Crystal	Symmetry	Functional	Result
Mn2FeBr3Cl3	Pmn21	r2SCAN+U	total magnetic moment per atom 0.0 μB per atom
hexagonal EuNdNi12P7	P-6, #174	PBE+U	unit-cell edge length a 9.102 Å; c 3.726 Å
orthorhombic NaH2PO4 (sodium dihydrogen phosphate)	Fdd2, #43	HSE06 hybrid DFT	calculated VBM–CBM gap 7.4 eV
trigonal WSiC2	P3m1, #156	DFT (PBEsol)	unit-cell edge length a 3.088 Å; c 5.583 Å; density ρ 8.499 g/cm³; mean nearest-neighbor separation 1.929 Å